First-principles data

1. Al4 O10 Sr3 Zn1 in Pca2_1: DFT (r2SCAN) average Bader volume of Sr 17.1 Å³, average Bader volume of Zn 11.1 Å³, average Bader volume of Al 3.5 Å³, average Bader volume of O 17.2 Å³
2. Ag1 Au5 Pd2 in Pbam: DFT (r2SCAN) average Bader volume of Pd 15.6 Å³, average Bader volume of Ag 15.0 Å³, average Bader volume of Au 17.6 Å³
3. Mg1 Mn1 P1 in P4/nmm: DFT (r2SCAN) average Bader volume of Mg 6.0 Å³, average Bader volume of Mn 12.8 Å³, average Bader volume of P 27.5 Å³
4. La2MgCu4Zn3 in P-4m2: DFT (r2SCAN) average Bader volume of La 23.1 Å³, average Bader volume of Mg 7.5 Å³, average Bader volume of Cu 20.0 Å³, average Bader volume of Zn 18.3 Å³